Calculated properties

Zn2HgSeTe2 (space group Imm2); Stillinger-Weber (force field); unit cell volume: 337.7 Å³; number of formula units Z: 2